Computed values

When the V_As defect in monoclinic Cd2Na3AsO6 (C2/m) (under the most favorable growth conditions for the defect) is calculated with r2SCAN with HSE06 band edges, the E_form at the VBM (q = -5) is 15.75 eV.
We ran r2SCAN with HSE06 band edges on the Al_Mg defect in monoclinic MgCa2Li4Si2N6 (C2/m) (under the most favorable growth conditions for the defect) and found that its E_form at the VBM (q = +1) is -1.00 eV.
When the Li_Cd defect in tetragonal ordered Mg0.25Cd0.75Te (I-42m) (2b lattice site, (x, y, z) = (0, 0, 0.5), growth limit where this defect forms most easily) is calculated with r2SCAN+rVV10 with HSE06 band edges, the E_form at the VBM (q = +1) is 1.20 eV, the E_form at the VBM (q = 0) is 1.12 eV and the E_form at the VBM (q = -1) is 1.22 eV.
When the V_As defect in orthorhombic GeAsSe (Pnna) (under the most favorable growth conditions for the defect) is calculated with r2SCAN+rVV10 with HSE06 band edges, the E_form at the VBM (q = -3) is 7.13 eV.
We ran r2SCAN with HSE06 band edges on Fe on Sn's site in Ti2SnO6 (P-31m) (in the growth that favours it most) (remark: further charges may be stable) and found that its E_form at the VBM (q = +2) is 0.24 eV, its E_form at the VBM (q = 0) is 2.09 eV and its E_form at the VBM (q = -1) is 2.84 eV.
We ran r2SCAN with HSE06 band edges on the O_i defect in triclinic Al11O15N (P1) (under the most favorable growth conditions for the defect) and found that its E_form at the VBM (q = -1) is 9.58 eV and its E_form at the VBM (q = -2) is 13.72 eV.
We ran r2SCAN+rVV10 with HSE06 band edges on the Tb_W defect in rhombohedral WS2 (under the most favorable growth conditions for the defect) (remark: further charges may be stable) and found that its E_form at the VBM (q = -1) is 4.27 eV.
We ran r2SCAN with HSE06 band edges on the Te_Sb defect in cubic FeNbSb (F-43m) (under the most favorable growth conditions for the defect) and found that its E_form at the VBM (q = +1) is -0.20 eV and its E_form at the VBM (q = 0) is 1.06 eV.
When the Mn_Hf defect in monoclinic HfLi2O3 (C2/c) (under the most favorable growth conditions for the defect) is calculated with r2SCAN with HSE06 band edges (remark: further charges may be stable), the E_form at the VBM (q = +1) is 0.11 eV, the E_form at the VBM (q = -1) is 4.03 eV, the E_form at the VBM (q = -2) is 7.98 eV and the E_form at the VBM (q = -3) is 14.65 eV.
When the Cl_O defect in tetragonal Y2O2Te (I4/mmm) (under the most favorable growth conditions for the defect) is calculated with r2SCAN with HSE06 band edges, the E_form at the VBM (q = +1) is 0.39 eV and the E_form at the VBM (q = 0) is 1.99 eV.
When the V_Si defect in monoclinic GeSiS3 (P21/c) (under the most favorable growth conditions for the defect) is calculated with r2SCAN+rVV10 with HSE06 band edges (remark: further charges may be stable), the E_form at the VBM (q = 0) is 2.51 eV, the E_form at the VBM (q = -1) is 3.50 eV, the E_form at the VBM (q = -2) is 4.54 eV and the E_form at the VBM (q = -4) is 8.59 eV.
When the Bi_Ba defect in rhombohedral BiBa2SbO6 (under the most favorable growth conditions for the defect) is calculated with r2SCAN with HSE06 band edges (remark: further charges may be stable), the E_form at the VBM (q = 0) is 1.42 eV.
When Al on Mg's site in AgMg2InSe4 (I-42m) (in the growth that favours it most) is calculated with r2SCAN+rVV10 with HSE06 band edges, the E_form at the VBM (q = +1) is -1.04 eV, the E_form at the VBM (q = 0) is 1.14 eV and the E_form at the VBM (q = -1) is 4.00 eV.
We ran r2SCAN with HSE06 band edges on the In_Cu defect in chalcopyrite InCuSe2 (I-42d) (under the most favorable growth conditions for the defect) (remark: further charges may be stable) and found that its E_form at the VBM (q = +2) is -0.50 eV, its E_form at the VBM (q = +1) is 0.24 eV and its E_form at the VBM (q = 0) is 0.99 eV.
We ran r2SCAN with HSE06 band edges on the Al_Ti defect in tetragonal TiBa2Si2O8 (P4bm) (under the most favorable growth conditions for the defect) (remark: further charges may be stable) and found that its E_form at the VBM (q = +2) is -0.76 eV, its E_form at the VBM (q = +1) is 0.46 eV, its E_form at the VBM (q = 0) is 1.65 eV and its E_form at the VBM (q = -1) is 3.99 eV.
We ran r2SCAN+rVV10 with HSE06 band edges on the F_Se defect in monoclinic CdAg2GeTe3Se (Cm) (under the most favorable growth conditions for the defect) and found that its E_form at the VBM (q = +1) is 1.14 eV and its E_form at the VBM (q = -1) is 1.88 eV.